Calculated properties

1. Hf2WTiTe8 (space group C2/m): r²SCAN+rVV10 enthalpy of formation -0.63 eV atom⁻¹
2. A15 trivanadium silicide: PBEsol elastic constant C33 248 GPa, elastic constant C44 75.0 GPa, elastic constant C66 75.0 GPa [experiment: C44 = 81 GPa (A15)]
3. ScSbSe2Te, neutral Se-site vacancy (VSe) (next to 2 Sb and 1 Sc) in a sheet, 30-site supercell: r²SCAN+rVV10 (remark: doubtful) conduction band minimum below the vacuum level 4.22 eV
4. Mg3Ni2 (space group P4_2/mnm): r²SCAN crystal density 4.01 g/cm3, energy relative to the most stable decomposition products 76 meV per atom, cohesive energy Ec 2.94 eV atom⁻¹, density of states at the Fermi energy 0.61 per eV per atom